Simulation summary

With optB88-vdW, we obtain for HfZrTiTe6 (space group P3m1) a cell volume V (Z = 1) of 275.4 Å³ and a volume per atom of 30.60 Å³.

Calculations on WSi (space group #198) with r2SCAN yield a cell volume V (8 atoms) of 114.8 Å³.

Calculations on In3Se3S (space group #166) with PBEsol yield a cell volume V (hexagonal axes, 42 atoms) of 1105 Å³ and a volume per atom of 26.30 Å³.

Calculations on potassium iodate (KIO3) (space group #31) with PBEsol yield a cell volume V (Z = 2) of 171.3 Å³.

With r2SCAN, we obtain for TaOsB (space group #51) a cell volume V of 220.7 Å³ and a number of atoms in the cell of 18.

Calculations on Hf4ZnO2S (space group #187) with r2SCAN yield a cell volume V of 118.3 Å³, a number of atoms in the cell of 8 and a volume per atom of 14.79 Å³.

Calculations on Ca2Zn3STe4 (space group R3m) with r2SCAN yield a cell volume V (hexagonal axes, Z = 3) of 950.2 Å³.

With r2SCAN, we obtain for Fe4GaAl3 (space group #47) a cell volume V of 101.9 Å³ and a number of formula units Z of 1.

Calculations on CuPtO2 (space group #53) with PBE yield a cell volume V (8 atoms) of 97.68 Å³ and a volume per atom of 12.21 Å³.

Calculations on TbMoO4F (space group P21/c) with HSE06 yield a cell volume V of 397.0 Å³ and a number of formula units Z of 4.

Calculations on B2 ruthenium aluminide (space group #221) with r2SCAN yield a cell volume V (2 atoms) of 26.52 Å³.

With r²SCAN0, we obtain for spinel zinc ferrite a cell volume V of 591.4 Å³ and a number of formula units Z of 8.

With r²SCAN+U, we obtain for AlVO3 (space group #148) a cell volume V (hexagonal axes) of 279.9 Å³, a number of formula units Z of 6 and a volume per atom of 9.330 Å³.

With PET-OMAD-S (machine-learned potential), we obtain for MgWSe4 (space group #13) a cell volume V (Z = 2) of 277.4 Å³.

Calculations on LiO8 (space group Cm) with LDA yield a cell volume V (Z = 2) of 168.7 Å³.

Calculations on ZnAl2SeTe3 (space group #1) with r²SCAN+SOC yield a cell volume V (Z = 1) of 205.6 Å³.

With r²SCAN+rVV10, we obtain for C2H12BI3N2 (space group #11) a cell volume V (Z = 2) of 537.6 Å³ and a volume per atom of 13.44 Å³.

With PBE, we obtain for Ga2PAs (space group #8) a cell volume V of 539.1 Å³ and a number of formula units Z of 6.

Calculations on NaLiZnS2 (space group #156) with r2SCAN yield a cell volume V of 90.94 Å³, a number of formula units Z of 1 and a volume per atom of 18.19 Å³.

Calculations on NiPt2 (space group #62) with r2SCAN yield a cell volume V (Z = 4) of 169.8 Å³ and a volume per atom of 14.15 Å³.

Calculations on Ru2Ge3 (space group #116) with PBE yield a cell volume V (Z = 4) of 312.4 Å³.

With r2SCAN, we obtain for Bi2Si3O9 (space group #176) a cell volume V (Z = 2) of 385.6 Å³.

With r2SCAN, we obtain for Dy2Ir2Be (space group #15) a cell volume V (20 atoms) of 374.8 Å³ and a volume per atom of 18.74 Å³.

With PBEsol, we obtain for Sr4Ag3AuP2Sb2 (space group Imm2) a cell volume V (24 atoms) of 601.4 Å³ and a volume per atom of 25.06 Å³.